First-principles data

According to r²SCAN+rVV10, cubic SiC<sub>2</sub>N<sub>4</sub>(100) covered by tetragonal Ba<sub>2</sub>HfS<sub>4</sub>(001) has a work of separation of 0.264 J/m² and a smallest cross-interface atomic separation of 2.84 Å.

At the r²SCAN+rVV10 level, trigonal La<sub>2</sub>O<sub>3</sub>(0001) covered by hexagonal Zn(0001), lattice match 2 (remark: this method failed a lab check: work of separation) shows a work of separation of 0.734 J/m².

According to r²SCAN+rVV10, cubic SrO(100) covered by orthorhombic InSbS<sub>3</sub>(001), lattice match 2 has a work of separation of 0.326 J/m², a smallest cross-interface atomic separation of 2.97 Å and an interfacial dipole shift of 0.755 eV.

At the r²SCAN+rVV10 level, tetragonal InBi(001) covered by trigonal HfTe<sub>2</sub>(0001) shows a work of separation of 0.280 J/m², a smallest cross-interface atomic separation of 3.59 Å and a contact potential difference V<sub>CPD</sub> of 0.455 eV.

According to r²SCAN+rVV10, hexagonal MgTe (10-10) on top of orthorhombic Ag2BaSnSe4 (001) has a work of separation of 0.477 J/m², a smallest cross-interface atomic separation of 2.65 Å and an interfacial dipole shift of 0.570 eV.

According to r²SCAN+rVV10, P6/mmm LaGa2(0001) on P6/mmm SrPd5(10-10) has a work of separation of 3.84 J/m², a smallest cross-interface atomic separation of 2.63 Å and a contact potential difference V<sub>CPD</sub> of -1.90 eV.

At the r²SCAN+rVV10 level, orthorhombic TaNi<sub>3</sub>(010) covered by hexagonal VP(10-10) shows a work of separation of 4.61 J/m², a smallest cross-interface atomic separation of 2.31 Å and a contact potential difference V<sub>CPD</sub> of 0.464 eV.

According to r²SCAN+rVV10, hexagonal NbSe<sub>2</sub>(0001) covered by tetragonal TaO<sub>2</sub>(110) has a work of separation of 0.40 J/m², a smallest cross-interface atomic separation of 2.75 Å and a contact potential difference V<sub>CPD</sub> of -1.64 eV.

At the r²SCAN+rVV10 level, orthorhombic BaPbO<sub>3</sub>(011) covered by chalcopyrite MgGeP<sub>2</sub>(100) shows a work of separation of 3.15 J/m², a smallest cross-interface atomic separation of 1.54 Å and an interfacial dipole shift of -0.85 eV.

At the r²SCAN+rVV10 level, rhombohedral Sb<sub>2</sub>Te<sub>2</sub>Se(0001) covered by hexagonal Li<sub>3</sub>As(0001) shows a work of separation of 0.46 J/m², a smallest cross-interface atomic separation of 3.13 Å and an interfacial dipole shift of -1.19 eV.

According to r²SCAN+rVV10, α-B<sub>6</sub>O(0001) covered by monoclinic TaTe<sub>2</sub>(20-1) (remark: this method failed a lab check: work of separation) has a work of separation of 0.92 J/m².

At the r²SCAN+rVV10 level, Ir(111) in contact with SrO(001) (remark: this method failed a lab check: a work of adhesion's change between two substrates) shows a work of separation of 1.03 J/m², a work of adhesion (lesser of the work of separation and twice the metal surface energy) of 1.03 J/m² and a θ<sub>c</sub> of 130 deg.

According to r²SCAN+rVV10, rhombohedral LiNbO<sub>3</sub>(11-20) covered by fcc Au(111) (remark: this method failed a lab check: work of separation) has a work of separation of 0.523 J/m².

According to r²SCAN+rVV10, cubic ZrN(100) covered by cubic ScB<sub>12</sub>(100) has a work of separation of 2.79 J/m², a smallest cross-interface atomic separation of 1.59 Å and a contact potential difference V<sub>CPD</sub> of 2.80 eV.

According to r²SCAN+rVV10, rhombohedral LaCuO<sub>3</sub>(10-14) covered by tetragonal TaO<sub>2</sub>(100) has a work of separation of 3.93 J/m², a smallest cross-interface atomic separation of 1.80 Å and a contact potential difference V<sub>CPD</sub> of -0.777 eV.

According to r²SCAN+rVV10, trigonal SrZn<sub>2</sub>As<sub>2</sub>(0001) covered by cubic ScF<sub>3</sub>(110) has a work of separation of 0.519 J/m², a smallest cross-interface atomic separation of 1.99 Å and an interfacial dipole shift of 1.94 eV.

According to r²SCAN+rVV10, P-3m1 Ni2In3(10-10) on P-31m BaSb2O6(10-12) (remark: this method failed a lab check: work of separation) has a work of separation of 1.41 J/m².

At the r²SCAN+rVV10 level, CuPd(110) in contact with LaAlO<sub>3</sub>(11−20) (remark: this method failed a lab check: a work of adhesion's change between two substrates) shows a work of separation of 1.41 J/m², a work of adhesion (lesser of the work of separation and twice the metal surface energy) of 1.41 J/m² and a θ<sub>c</sub> of 106 deg.

According to r²SCAN+rVV10, C15 LuIr<sub>2</sub>(111) covered by β-Ta<sub>2</sub>N(0001) has a work of separation of 6.09 J/m², a smallest cross-interface atomic separation of 2.61 Å and a contact potential difference V<sub>CPD</sub> of -0.56 eV.

At the r²SCAN+rVV10 level, cubic PbS(110) covered by cubic CdSe(110), lattice match 3 shows a work of separation of 0.845 J/m², a smallest cross-interface atomic separation of 2.55 Å and an interfacial dipole shift of 0.787 eV.

At the r²SCAN+rVV10 level, hexagonal PtSn(10-11) covered by pyrite-type PdSb<sub>2</sub>(100) shows a work of separation of 1.85 J/m², a smallest cross-interface atomic separation of 2.71 Å and a contact potential difference V<sub>CPD</sub> of -0.24 eV.

According to r²SCAN+rVV10, rhombohedral Ba<sub>2</sub>NF(10-14) covered by cubic SrF<sub>2</sub>(110), lattice match 3 has a work of separation of 0.816 J/m², a smallest cross-interface atomic separation of 2.53 Å and an interfacial dipole shift of 0.0238 eV.

According to r²SCAN+rVV10, cubic SrSe(100) covered by cubic SrS(100) has a work of separation of 1.10 J/m², a smallest cross-interface atomic separation of 3.01 Å and an interfacial dipole shift of -0.371 eV.

At the r²SCAN+rVV10 level, Al<sub>3</sub>Sc(111) in contact with zinc blende-type SiC(110) (remark: this method failed its lab check) shows a work of separation of 2.63 J/m², a work of adhesion (lesser of the work of separation and twice the metal surface energy) of 2.63 J/m² and a θ<sub>c</sub> of 41 deg.

At the r²SCAN+rVV10 level, cubic BaF<sub>2</sub>(111) covered by rhombohedral Bi<sub>2</sub>GeTe<sub>4</sub>(0001) shows a work of separation of 0.301 J/m², a smallest cross-interface atomic separation of 3.53 Å and an interfacial dipole shift of 0.0931 eV.

According to r²SCAN+rVV10, cubic GeTe(110) covered by cubic RbI(110) has a work of separation of 0.25 J/m², a smallest cross-interface atomic separation of 3.51 Å and an interfacial dipole shift of -0.70 eV.

According to r²SCAN+rVV10, P63/mmc MoSe2(0001) on Fd-3m Ge(111), fit 2 has a work of separation of 0.606 J/m², a smallest cross-interface atomic separation of 2.80 Å and an interfacial dipole shift of -0.357 eV.

According to r²SCAN+rVV10, C2/m Ni3Sn4(100) on I-42d MgSiAs2(110) (remark: this method failed a lab check: work of separation) has a work of separation of 1.84 J/m².

At the r²SCAN+rVV10 level, orthorhombic Ca<sub>2</sub>Ge(100) covered by orthorhombic FeSe<sub>2</sub>(010) shows a work of separation of 1.98 J/m², a smallest cross-interface atomic separation of 2.58 Å and an interfacial dipole shift of 3.17 eV.

At the r²SCAN+rVV10 level, orthorhombic Ag<sub>3</sub>PS<sub>4</sub>(010) covered by fcc Pt(111) (remark: this method failed a lab check: work of separation) shows a work of separation of 1.67 J/m².

According to r²SCAN+rVV10, Cr(110) in contact with B-terminated Mo<sub>2</sub>B(001) (remark: this method failed its lab check) has a work of separation of 5.02 J/m² and a work of adhesion (lesser of the work of separation and twice the metal surface energy) of 5.02 J/m².

According to r²SCAN+rVV10, hexagonal Ti<sub>2</sub>GaC(0001) covered by hexagonal Mg(0001) has a work of separation of 3.04 J/m², a smallest cross-interface atomic separation of 3.07 Å and a contact potential difference V<sub>CPD</sub> of -0.972 eV.